Calculations on Cu$_{2}$SeF in No. 12 with DFT (r2SCAN) yield an absorption of a small sphere in water (400 to 700 nm) of 25 μm²/μm³ and an absorption of a small sphere in water (700 to 1350 nm) of 21 μm²/μm³. Calculations on cobalt iron protactinium oxide (CoFePaO$_{6}$) in No. 102 with r2SCAN+U yield an energy above hull of 171 meV/atom, a density of 7.09 g/cm³ and a formation energy with spin-orbit coupling of -2.195 eV/atom. Calculations on yttrium nickel silicide (YNi$_{5}$Si$_{2}$) in No. 71 with DFT (r2SCAN) yield a field gradient Vzz (Y) of -4.53 ×10²¹ V/m², a field gradient's asymmetry (Y) of 0.28, a field gradient Vzz (Si) of 1.99 ×10²¹ V/m² and a field gradient's asymmetry (Si) of 0.23. With r2SCAN+rVV10, we obtain for copper iridium telluride (CuIrTe$_{4}$) in No. 148 (spin-paired calculation) a density of 9.11 g/cm³, a cohesive energy of 3.81 eV/atom and a states at Fermi level of 0.248 per eV per atom.